Simulation summary

[DFT (r2SCAN)] La2MgZrO6 (P21/c): unit cell volume (Z = 2) = 265.2 Å³, volume per atom = 13.26 Å³
[DFT (r2SCAN)] F1 Gd1 O47 Sn23 (Amm2): unit cell volume = 1763 Å³, number of atoms in the cell = 144
[hybrid DFT (HSE06)] O4 Sn1 Zr1 (I4₁/amd): unit cell volume = 313.9 Å³, number of atoms in the cell = 24
[DFT-PBEsol] C7 Ge5 (Cm): unit cell volume = 293.7 Å³, number of atoms in the cell = 24
[r2SCAN+rVV10] C₆H₄ClCu₂N₅ (Cc): unit cell volume (Z = 4) = 767.5 Å³
[PET-OMAD-S (machine-learned potential)] K1 Na3 O2 (Pn3̄m): unit cell volume (12 atoms) = 195.4 Å³, volume per atom = 16.28 Å³
[DFT (r2SCAN)] PdIn3 (Cmcm): unit cell volume = 347.0 Å³, number of formula units Z = 4, volume per atom = 21.69 Å³
[DFT-PBE] O1 Y1 (Fm3̄m): unit cell volume (Z = 4) = 112.1 Å³
[DFT-PBEsol] Fe2 Pd1 Te4 (C2/m): unit cell volume = 287.9 Å³, number of atoms in the cell = 14
[DFT-PBEsol] Al3InGa2P3As3 (Cm): unit cell volume (Z = 2) = 534.7 Å³
[DFT (LDA)] Na2CdZnF6 (R3): unit cell volume (hexagonal axes) = 372.3 Å³, number of atoms in the cell = 30, volume per atom = 12.41 Å³
[DFT (r2SCAN)] Cd1 Cu2 Sc4 Zn1 (R3̄m): unit cell volume (hexagonal axes) = 446.2 Å³, number of formula units Z = 3
[DFT (r2SCAN)] Ge3 Si1 Sn6 (Imm2): unit cell volume = 589.3 Å³, number of atoms in the cell = 20, volume per atom = 29.47 Å³
[DFT-PBEsol] Nb1 Ta1 Zn6 (P4/mmm): unit cell volume = 116.1 Å³, number of formula units Z = 1
[DFT (LDA)] Ba1 O6 Sr1 Zr2 (Pmm2): unit cell volume = 141.3 Å³, number of atoms in the cell = 10, volume per atom = 14.13 Å³
[MACE-MPA-0 (machine-learned potential)] LiNbO3-type MgSiO₃: unit cell volume (hexagonal axes) = 259.5 Å³, number of atoms in the cell = 30
[DFT-PBE] Ba2 O6 Ti1 Zr1 (Fm3̄m): unit cell volume (40 atoms) = 564.2 Å³, volume per atom = 14.10 Å³
[PET-OMat-S (machine-learned potential)] TaSi2C2Sn (P3m1): unit cell volume = 86.56 Å³, number of formula units Z = 1
[rVV10] C30H36Br2N2S4 (P-1): unit cell volume (Z = 1) = 767.4 Å³
[N12] ScPd2Zn3 (P4mm): unit cell volume (Z = 1) = 91.93 Å³, volume per atom = 15.32 Å³
[DFT-PBEsol] Sb (P4/mmm): unit cell volume (1 atom) = 28.66 Å³, volume per atom = 28.66 Å³
[hybrid DFT (HSE06)] Bi1 P3 S4 Y4 (I4̄2m): unit cell volume = 493.4 Å³, number of formula units Z = 2, volume per atom = 20.56 Å³
[DFT (LDA)] Pd1 Pt2 Ta1 (Pmmn): unit cell volume (8 atoms) = 119.2 Å³, volume per atom = 14.90 Å³
[DFT (r2SCAN)] Mo6Al7 (R-3m): unit cell volume (hexagonal axes) = 577.6 Å³, number of atoms in the cell = 39, volume per atom = 14.81 Å³